Simulation summary

## CaMgYWO6 (Cm)
MACE-MPA-0 (machine-learned potential) results
lowest zone-center optical phonon frequency (negative if imaginary): 100.0 cm-1

## La2CS (R-3m)
r2SCAN results
abs. cross section per particle volume (small sphere in water, 400–700 nm): 9.9 μm²/μm³
abs. cross section per particle volume (small sphere in water, 700–1350 nm): 5.9 μm²/μm³

## MgInB4 (P6/mmm, hexagonal)
LDA results
remark: doubtful: it includes the strain energy of another functional's geometry
formation energy from the elements: 0.20 eV atom⁻¹

## TaPtAl (F-43m, cubic), at 300 kelvin
r2SCAN results
median mean free path Λ of thermal energy carriers: 160 nm
median group velocity of heat-carrying phonons: 2.3 km/s
median lifetime of heat-carrying phonons: 68 ps

## RbVBr3 (P6_3/mmc, hexagonal)
r2SCAN+U+rVV10 results
energy above the convex hull: 0.0 meV/atom
theoretical density: 4.22 g/cm3

## BaTa2As2 (I4/mmm, tetragonal)
r2SCAN results
Re εr at 633 nm wavelength: 6.2
imaginary dielectric function ε2(633 nm): 11

## SrCaZn2Bi4 (I4mm, tetragonal)
r2SCAN+rVV10 results
remark: metallic, and in good metals electrons carry most of the heat
K/G: 1.96
speed of longitudinal sound waves: 2.90 km/s
shear sound velocity: 1.60 km/s
average elastic wave velocity vm: 1.78 km/s
characteristic Debye temperature Θ: 174 K
minimal lattice thermal conductivity (k_min): 0.37 W/m·K

## V2RuIr (P2_1/m, monoclinic)
r2SCAN results
net spin magnetisation including spin-orbit coupling: 0.55 μB per formula unit

## amorphous Si95Ca5 oxynitride with 80% N
r2SCAN+rVV10 results
remark: a learned potential made the glass
density (d): 2.967 g/cm3
elastic modulus (E): 209.028 GPa
average cation coordination: 4.129
average bond length: 1.788 Å
ΔEf: -1.407 eV atom⁻¹

## C16H16Cl2GaNO3 (P-1, triclinic)
HSE06 results
computed smallest direct band-gap energy Eg,dir: 2.51 eV
computed band gap including spin-orbit coupling: 2.49 eV

## BaZrPt (P4/nmm, tetragonal)
r2SCAN+SOC results
formation energy from the elements: -0.75 eV atom⁻¹

## CuHgSe2 (I-42d, tetragonal)
r2SCAN results
theoretical density: 7.22 g/cm3
E_hull (compound itself excluded from the hull): 34 meV/atom
energy of cohesion: 2.55 eV atom⁻¹
DOS(EF): 0.69 per eV per atom